We ran r²SCAN on TiCrAs2 [Pmma] and found that its bulk modulus is 106 GPa.